[r2SCAN meta-GGA] BiCsMo2O8 (space group P-3, no. 147): vibrational entropy at 50 K = 82 J/(mol K), vibrational entropy at 100 K = 166 J/(mol K), vibrational entropy at 200 K = 289 J/(mol K), vibrational entropy at 298 K = 377 J/(mol K), vibrational entropy at 600 K = 557 J/(mol K), vibrational entropy at 1000 K = 702 J/(mol K)
[r2SCAN meta-GGA] O4Sr2Zr (space group Pbam, no. 55): vibrational entropy at 50 K = 9.8 J/(mol K), vibrational entropy at 100 K = 39.2 J/(mol K), vibrational entropy at 200 K = 103.6 J/(mol K), vibrational entropy at 298 K = 156.8 J/(mol K), vibrational entropy at 600 K = 267.4 J/(mol K), vibrational entropy at 1000 K = 353.5 J/(mol K)
[r2SCAN+U+rVV10] Br5Cs3Mn (space group I4/mcm, no. 140): vibrational entropy at 50 K = 127.8 J/(mol K), vibrational entropy at 100 K = 249.3 J/(mol K), vibrational entropy at 200 K = 392.4 J/(mol K), vibrational entropy at 298 K = 479.7 J/(mol K), vibrational entropy at 600 K = 635.4 J/(mol K), vibrational entropy at 1000 K = 749.7 J/(mol K)
[r2SCAN meta-GGA] MoO3 (space group Pna21): vibrational entropy at 50 K = 4.8 J/(mol K), vibrational entropy at 100 K = 18.0 J/(mol K), vibrational entropy at 200 K = 48.8 J/(mol K), vibrational entropy at 298 K = 74.8 J/(mol K), vibrational entropy at 600 K = 132.0 J/(mol K), vibrational entropy at 1000 K = 179.6 J/(mol K) [expt.: MoO3 (Pnma): standard entropy 77.82 J/(mol K) (298 K)]
[r2SCAN meta-GGA] Al2CaO7Sb2 (space group R32, no. 155): vibrational entropy at 50 K = 22 J/(mol K), vibrational entropy at 100 K = 70 J/(mol K), vibrational entropy at 200 K = 163 J/(mol K), vibrational entropy at 298 K = 242 J/(mol K), vibrational entropy at 600 K = 416 J/(mol K), vibrational entropy at 1000 K = 560 J/(mol K)
[r2SCAN meta-GGA] C3O3Rb (space group C2/m, no. 12): vibrational entropy at 50 K = 0.45 k_B per atom, vibrational entropy at 100 K = 1.03 k_B per atom, vibrational entropy at 200 K = 1.90 k_B per atom, vibrational entropy at 298 K = 2.55 k_B per atom, vibrational entropy at 600 K = 4.02 k_B per atom, vibrational entropy at 1000 K = 5.34 k_B per atom
[r2SCAN meta-GGA] GeIn7O8Rh (space group F-43m, no. 216): vibrational entropy at 50 K = 42 J/(mol K), vibrational entropy at 100 K = 133 J/(mol K), vibrational entropy at 200 K = 301 J/(mol K), vibrational entropy at 298 K = 432 J/(mol K), vibrational entropy at 600 K = 700 J/(mol K), vibrational entropy at 1000 K = 910 J/(mol K)
[r2SCAN+U] Fe3Ge2O8 (space group P21/c, no. 14): vibrational entropy at 50 K = 9 J/(mol K), vibrational entropy at 100 K = 47 J/(mol K), vibrational entropy at 200 K = 143 J/(mol K), vibrational entropy at 298 K = 229 J/(mol K), vibrational entropy at 600 K = 420 J/(mol K), vibrational entropy at 1000 K = 576 J/(mol K)
[r2SCAN meta-GGA] Ga2O14P4Sr (space group P-1, no. 2): vibrational entropy at 50 K = 21 J/(mol K), vibrational entropy at 100 K = 80 J/(mol K), vibrational entropy at 200 K = 212 J/(mol K), vibrational entropy at 298 K = 330 J/(mol K), vibrational entropy at 600 K = 607 J/(mol K), vibrational entropy at 1000 K = 848 J/(mol K)
[r2SCAN meta-GGA] Al2Fe3Si4 (space group Cmcm, no. 63): vibrational entropy at 50 K = 3.6 J/(mol K), vibrational entropy at 100 K = 28.8 J/(mol K), vibrational entropy at 200 K = 106.2 J/(mol K), vibrational entropy at 298 K = 173.7 J/(mol K), vibrational entropy at 600 K = 315.9 J/(mol K), vibrational entropy at 1000 K = 426.6 J/(mol K)
[r2SCAN meta-GGA] Cu3Al (space group Pmmn): vibrational entropy at 50 K = 7.2 J/(mol K), vibrational entropy at 100 K = 33.6 J/(mol K), vibrational entropy at 200 K = 83.2 J/(mol K), vibrational entropy at 298 K = 118.8 J/(mol K), vibrational entropy at 600 K = 185.6 J/(mol K), vibrational entropy at 1000 K = 236.0 J/(mol K)
[r2SCAN+rVV10] anticotunnite Cs2Se: vibrational entropy at 50 K = 47.7 J/(mol K), vibrational entropy at 100 K = 91.5 J/(mol K), vibrational entropy at 200 K = 141.0 J/(mol K), vibrational entropy at 298 K = 170.4 J/(mol K), vibrational entropy at 600 K = 222.6 J/(mol K), vibrational entropy at 1000 K = 260.7 J/(mol K)
[r2SCAN meta-GGA] AlBO4Sr (space group Pccn, no. 56): vibrational entropy at 50 K = 9.1 J/(mol K), vibrational entropy at 100 K = 32.9 J/(mol K), vibrational entropy at 200 K = 80.5 J/(mol K), vibrational entropy at 298 K = 121.1 J/(mol K), vibrational entropy at 600 K = 213.5 J/(mol K), vibrational entropy at 1000 K = 294.0 J/(mol K)
[r2SCAN+U+rVV10] Cs2KCoCl6 (space group Immm): vibrational entropy at 50 K = 91 J/(mol K), vibrational entropy at 100 K = 196 J/(mol K), vibrational entropy at 200 K = 340 J/(mol K), vibrational entropy at 298 K = 434 J/(mol K), vibrational entropy at 600 K = 604 J/(mol K), vibrational entropy at 1000 K = 730 J/(mol K)
[r2SCAN+rVV10] Mn2TaS6 (space group C2/m): vibrational entropy at 50 K = 25.2 J/(mol K), vibrational entropy at 100 K = 73.8 J/(mol K), vibrational entropy at 200 K = 172.8 J/(mol K), vibrational entropy at 298 K = 248.4 J/(mol K), vibrational entropy at 600 K = 396.0 J/(mol K), vibrational entropy at 1000 K = 508.5 J/(mol K)
[r2SCAN+rVV10] K6Na3AlSb4 (space group P63/mmc): vibrational entropy at 50 K = 101 J/(mol K), vibrational entropy at 100 K = 260 J/(mol K), vibrational entropy at 200 K = 472 J/(mol K), vibrational entropy at 298 K = 605 J/(mol K), vibrational entropy at 600 K = 846 J/(mol K), vibrational entropy at 1000 K = 1022 J/(mol K)
[r2SCAN meta-GGA] Li3NbO4 (space group P2/c, no. 13): vibrational entropy at 50 K = 4.0 J/(mol K), vibrational entropy at 100 K = 22.4 J/(mol K), vibrational entropy at 200 K = 79.2 J/(mol K), vibrational entropy at 298 K = 132.8 J/(mol K), vibrational entropy at 600 K = 251.2 J/(mol K), vibrational entropy at 1000 K = 348.0 J/(mol K)
[r2SCAN meta-GGA] GaNOZn (space group Pca21, no. 29): vibrational entropy at 50 K = 4.0 J/(mol K), vibrational entropy at 100 K = 18.4 J/(mol K), vibrational entropy at 200 K = 49.2 J/(mol K), vibrational entropy at 298 K = 76.0 J/(mol K), vibrational entropy at 600 K = 135.2 J/(mol K), vibrational entropy at 1000 K = 183.6 J/(mol K)
[r2SCAN+rVV10] Be2(BO3)(OH)·H2O (space group P1, no. 1): vibrational entropy at 50 K = 4 J/(mol K), vibrational entropy at 100 K = 19 J/(mol K), vibrational entropy at 200 K = 58 J/(mol K), vibrational entropy at 298 K = 99 J/(mol K), vibrational entropy at 600 K = 210 J/(mol K), vibrational entropy at 1000 K = 320 J/(mol K)
[r2SCAN+U] CrF3O (space group P41, no. 76): vibrational entropy at 50 K = 8.5 J/(mol K), vibrational entropy at 100 K = 29.0 J/(mol K), vibrational entropy at 200 K = 71.5 J/(mol K), vibrational entropy at 298 K = 106.0 J/(mol K), vibrational entropy at 600 K = 180.0 J/(mol K), vibrational entropy at 1000 K = 240.5 J/(mol K)
[r2SCAN meta-GGA] monoclinic double perovskite HoNbO6Sr2: vibrational entropy at 50 K = 19 J/(mol K), vibrational entropy at 100 K = 68 J/(mol K), vibrational entropy at 200 K = 163 J/(mol K), vibrational entropy at 298 K = 238 J/(mol K), vibrational entropy at 600 K = 394 J/(mol K), vibrational entropy at 1000 K = 517 J/(mol K)
[r2SCAN+rVV10] defect chalcopyrite Ga2HgSe4: vibrational entropy at 50 K = 47.6 J/(mol K), vibrational entropy at 100 K = 112.0 J/(mol K), vibrational entropy at 200 K = 209.3 J/(mol K), vibrational entropy at 298 K = 273.7 J/(mol K), vibrational entropy at 600 K = 392.0 J/(mol K), vibrational entropy at 1000 K = 480.9 J/(mol K)
[r2SCAN meta-GGA] AlO2SY (space group P4mm, no. 99): vibrational entropy at 50 K = 3.0 J/(mol K), vibrational entropy at 100 K = 17.0 J/(mol K), vibrational entropy at 200 K = 55.0 J/(mol K), vibrational entropy at 298 K = 89.5 J/(mol K), vibrational entropy at 600 K = 165.0 J/(mol K), vibrational entropy at 1000 K = 226.0 J/(mol K)
[r2SCAN meta-GGA] MnSe (space group P63mc, no. 186): vibrational entropy at 50 K = 12.2 J/(mol K), vibrational entropy at 100 K = 30.0 J/(mol K), vibrational entropy at 200 K = 57.6 J/(mol K), vibrational entropy at 298 K = 76.0 J/(mol K), vibrational entropy at 600 K = 110.0 J/(mol K), vibrational entropy at 1000 K = 135.2 J/(mol K) [expt.: MnSe (α): standard entropy 90.8 J/(mol K) (298.15 K, third law, heat capacity extrapolated below 54 K, low-temperature calorimetry)]
[r2SCAN meta-GGA] Ta2Co (space group I4/mcm): vibrational entropy at 50 K = 10.2 J/(mol K), vibrational entropy at 100 K = 35.4 J/(mol K), vibrational entropy at 200 K = 76.5 J/(mol K), vibrational entropy at 298 K = 103.8 J/(mol K), vibrational entropy at 600 K = 154.8 J/(mol K), vibrational entropy at 1000 K = 192.6 J/(mol K)
[r2SCAN+rVV10] CuAu-ordered CuInTe2 (space group P-4m2, no. 115): vibrational entropy at 50 K = 31.2 J/(mol K), vibrational entropy at 100 K = 74.4 J/(mol K), vibrational entropy at 200 K = 134.4 J/(mol K), vibrational entropy at 298 K = 172.4 J/(mol K), vibrational entropy at 600 K = 240.8 J/(mol K), vibrational entropy at 1000 K = 291.6 J/(mol K) [expt.: CuInTe2 (I-42d): standard entropy 180.8 J/(mol K) (298 K, integrated from measured Cp, low-temperature calorimetry)]
[r2SCAN meta-GGA] AsFO4Ti (space group C2/c, no. 15): vibrational entropy at 50 K = 8.4 J/(mol K), vibrational entropy at 100 K = 31.5 J/(mol K), vibrational entropy at 200 K = 84.0 J/(mol K), vibrational entropy at 298 K = 129.5 J/(mol K), vibrational entropy at 600 K = 230.3 J/(mol K), vibrational entropy at 1000 K = 314.3 J/(mol K)
[r2SCAN+U] pyrophanite (MnO3Ti): vibrational entropy at 50 K = 3.5 J/(mol K), vibrational entropy at 100 K = 18.0 J/(mol K), vibrational entropy at 200 K = 55.5 J/(mol K), vibrational entropy at 298 K = 90.0 J/(mol K), vibrational entropy at 600 K = 165.0 J/(mol K), vibrational entropy at 1000 K = 226.0 J/(mol K) [expt.: standard entropy 105.86 J/(mol K) (298 K)]
[r2SCAN+rVV10] RbPrS2 (space group R-3m): vibrational entropy at 50 K = 19.2 J/(mol K), vibrational entropy at 100 K = 54.8 J/(mol K), vibrational entropy at 200 K = 110.0 J/(mol K), vibrational entropy at 298 K = 146.8 J/(mol K), vibrational entropy at 600 K = 214.4 J/(mol K), vibrational entropy at 1000 K = 265.2 J/(mol K)
[r2SCAN+rVV10] CrGaSe3 (space group Cmc21, no. 36): vibrational entropy at 50 K = 17.5 J/(mol K), vibrational entropy at 100 K = 55.0 J/(mol K), vibrational entropy at 200 K = 120.0 J/(mol K), vibrational entropy at 298 K = 165.0 J/(mol K), vibrational entropy at 600 K = 249.0 J/(mol K), vibrational entropy at 1000 K = 312.5 J/(mol K)
[r2SCAN meta-GGA] B2Fe5Si (space group I4/mcm, no. 140): vibrational entropy at 50 K = 4.8 J/(mol K), vibrational entropy at 100 K = 30.4 J/(mol K), vibrational entropy at 200 K = 99.2 J/(mol K), vibrational entropy at 298 K = 157.6 J/(mol K), vibrational entropy at 600 K = 281.6 J/(mol K), vibrational entropy at 1000 K = 380.0 J/(mol K)
[r2SCAN+rVV10] SnBr2 (space group P63/m): vibrational entropy at 50 K = 34.5 J/(mol K), vibrational entropy at 100 K = 73.2 J/(mol K), vibrational entropy at 200 K = 120.9 J/(mol K), vibrational entropy at 298 K = 150.0 J/(mol K), vibrational entropy at 600 K = 201.9 J/(mol K), vibrational entropy at 1000 K = 240.0 J/(mol K) [expt.: SnBr2 (Pnma): standard entropy 153 J/(mol K) (298.15 K)]